Computed values

Cs4Pa3PuS12 [Im-3m] / r²SCAN+rVV10 / maximum spin moment within an atomic sphere: 3.56 μ_B
In2CoLa5 [No. 55] / r2SCAN meta-GGA / maximum spin moment within an atomic sphere: 0.44 μ_B / energy by which the best altermagnetic configuration is favored over the best non-altermagnetic one: -2.3 meV per magnetic atom
MnSrF5 [No. 15] / r²SCAN+U / maximum spin moment within an atomic sphere: 3.26 μ_B / mean spin-splitting energy over the uppermost 1 eV of the occupied bands: 0.022 eV / average spin splitting within 1 eV above the conduction band minimum: 0.029 eV / energy by which the best altermagnetic configuration is favored over the best non-altermagnetic one: 0.0 meV per magnetic atom
Au4VHf [No. 123] / r2SCAN meta-GGA / maximum spin moment within an atomic sphere: 2.27 μ_B
Gd2W2O9 [Pbcn] / r2SCAN meta-GGA / maximum spin moment within an atomic sphere: 6.83 μ_B / energy by which the best altermagnetic configuration is favored over the best non-altermagnetic one: 0.0 meV per magnetic atom